cubic Co₄AlSe₈ (F-43m) | DFT (r2SCAN) | total magnetic moment 0.00 μB per formula unit
monoclinic Mg₂PtSi₂ (C2/m) | DFT (r2SCAN) | total magnetic moment 0.00 μB per formula unit
orthorhombic SrAuGa (Imm2) | DFT (r2SCAN) | total magnetic moment 0.00 μB per formula unit
tetragonal CdMnAl₄Se₈ (P-4) | r2SCAN+rVV10 | total magnetic moment 0.00 μB per formula unit
rhombohedral Ba₃Tm₄O₉ (R3) | hybrid DFT (HSE06) (remark: 4f moments left out) | total magnetic moment 0.00 μB per formula unit
triclinic Y₅Si₂ (P1) | DFT (r2SCAN) (remark: the magnetic order is undecided) | total magnetic moment 0.46 μB per formula unit
B5CN4 (Pmma) | DFT (PBEsol) | total magnetic moment 0.00 μB per formula unit
trigonal AgFeInF₆ (P321) | PBE+U (remark: another spin order may be lower) | total magnetic moment 4.00 μB per formula unit
trigonal VSnHfSe₆ (P3m1) | DFT (PBE) (remark: another spin order may be lower) | total magnetic moment 1.13 μB per formula unit
Sr3Ga2O6 (R-3) | HSEsol | total magnetic moment 0.00 μB per formula unit
rhombohedral Tl₃AsS₃ (R3m) | r2SCAN+rVV10 | total magnetic moment 0.00 μB per formula unit
Y3Te2S2 (C2/m) | DFT (r2SCAN) | total magnetic moment 0.00 μB per formula unit
tetragonal Ta₇Mo₂Pb (P4/nmm) | r2SCAN+rVV10 | total magnetic moment 0.00 μB per formula unit
monoclinic cobalt ultraphosphate (P2₁/c) | r2SCAN+U | total magnetic moment 3.00 μB per formula unit
rhombohedral Y₄MgAl₂ (R-3m) | DFT (r2SCAN) | total magnetic moment 0.00 μB per formula unit
trigonal Mn₉Si₂Ge (P-3m1) | vdW-DF-C09 (remark: another spin order may be lower) | total magnetic moment 17.84 μB per formula unit
monoclinic Sr₂LaMoO₆ (P2₁/c) | r2SCAN+U | total magnetic moment 0.00 μB per formula unit
trigonal Bi₂In₂Te₅ (P-3m1) | r2SCAN+rVV10 | total magnetic moment 0.00 μB per formula unit
tetragonal Fe₄IrAl₅ (P4/mmm) | DFT (r2SCAN) (remark: doubtful: it relaxed to a cell whose proportions differ from the given one's by over 8%; another spin order may be lower) | total magnetic moment 6.82 μB per formula unit
LaYO2Te (Cmcm) | DFT (r2SCAN) | total magnetic moment 0.00 μB per formula unit
trigonal ScC₃Bi₄ (P3) | r2SCAN+rVV10 | total magnetic moment 0.00 μB per formula unit
Mn3Fe3Co2 (P-4m2) | DFT (LDA) (remark: another spin order may be lower) | total magnetic moment 14.17 μB per formula unit
tetragonal Fe₇Pb (I4/mmm) | DFT (r2SCAN) (remark: another spin order may be lower) | total magnetic moment 17.97 μB per formula unit
orthorhombic GdMg₄Cu₂Cd (Immm) | DFT (r2SCAN) | total magnetic moment 0.00 μB per formula unit